| formula | space group | system | functional | bulk CBM minus lowest unoccupied surface-state energy [eV] | azimuthally averaged tensile surface stress [N/m] |
|---|---|---|---|---|---|
| Al4SnO7(110) | Pmn21, #31 | terminated by O over Sn | DFT-r2SCAN | 0.32 | -0.3 |